Computed values

Calculations on ScBC (space group P-6m2) (wavelength: 633, thickness: 10) with PBEsol yield a minimum principal-axis plasma energy ħω_p,min of 4.11 eV, an optical reflectivity at a wavelength of 633 nm of 55 %, a −ε′/ε″ (633 nm) of 0.04, a lightness L* of 78, a CIELAB red–green component of 1 and a b* value of 1.
With r2SCAN, we obtain for Li2CaRh (space group Fm-3m) a minimum principal-axis plasma energy ħω_p,min of 4.52 eV, a solar absorptance of a flat surface of 37 %, a −ε′/ε″ (633 nm) of 0.00, an optical reflectivity at a wavelength of 633 nm of 53 %, a light transmittance τv of a layer of thickness 10 nm under daylight illumination of 17 % and a polarization contrast in reflectance at 633 nm of 0 points.
Calculations on La2H5 (space group R-3m) (wavelength: 633, thickness: 10) with r²SCAN+rVV10 yield a minimum principal-axis plasma energy ħω_p,min of 0.71 eV, an optical reflectivity at a wavelength of 633 nm of 26 %, a −ε′/ε″ (633 nm) of 0.00, a lightness L* of 55, a CIELAB red–green component of 3 and a b* value of 3.
With PBEsol, we obtain for CaInSe2 (space group P4/nmm) (wavelength: 633, thickness: 10) a minimum principal-axis plasma energy ħω_p,min of 0.72 eV, a spectral width of the transparent region above the lowest plasmon frequency of 0.14 eV, an optical reflectivity at a wavelength of 633 nm of 21 %, a −ε′/ε″ (633 nm) of 0.00, a lightness L* of 61 and a CIELAB red–green component of -5.